Simulation summary

r2SCAN meta-GGA gives ScHfIn6 [P4/mmm] a 11 component of the elastic stiffness tensor in Voigt notation of 110 GPa, a 12 component of the elastic stiffness tensor in Voigt notation of 55.2 GPa, a 13 component of the elastic stiffness tensor in Voigt notation of 55.2 GPa, a 33 component of the elastic stiffness tensor in Voigt notation of 109 GPa, a 44 component of the elastic stiffness tensor in Voigt notation of 19.4 GPa and a 66 component of the elastic stiffness tensor in Voigt notation of 19.8 GPa.